Simulation summary

compound, space group, method, cell volume [Å³], number of formula units Z
VO(PO4), P4/n, r2SCAN+rVV10, 153.0, 2